Cl1 Te2 Tl5 [I4/mcm] / r2SCAN+rVV10 / Te-site V_zz 4.76 ×10²¹ V/m² / EFG asymmetry (Te) 0.27 / Cl-site V_zz 1.29 ×10²¹ V/m² / EFG asymmetry (Cl) 0.00 / unsigned quadrupole coupling constant (QCC) of Cl 2.56 MHz / highest pure quadrupole resonance frequency of chlorine 1.28 MHz
Mn3 Nb1 Ti2 [P4/mmm], -2.25% uniaxial strain along [001] / LDA / DOS within ~0.2 eV of E_F 0.829 states/eV per atom / strain energy 7.424 meV per atom / tension-positive uniaxial stress -8.164 GPa